Calculated properties

formula & symmetry & method & L* value & a* & color parameter b* & CIELAB chroma C* \\
\hline
MgPt$_2$Zn$_6$ & C2/m, #12 & r2SCAN & 83 & 1 & 2 & 2 \\
AuInMg & F$\bar{4}$3m, #216 & r2SCAN & 92 & -11 & 40 & 42 \\
AuBa$_2$NRh & P4/mmm, #123 & r²SCAN+rVV10 & 72 & -1 & 7 & 7 \\
IrRh$_3$Y$_2$ & R$\bar{3}$m, #166 & r2SCAN & 84 & 4 & 2 & 4 \\
GePSr$_4$ & P4/mmm, #123 & r2SCAN & 61 & 3 & -3 & 4 \\
YPd7Te2 & I4/mmm & r2SCAN & 78 & -3 & 5 & 5 \\
LaNi2Ge & R-3m & r2SCAN & 77 & 2 & 5 & 6 \\
Au$_2$Mg$_3$P$_4$Zn$_2$ & P$\bar{3}$m1, #164 & r2SCAN & 70 & 0.00 & -3 & 3 \\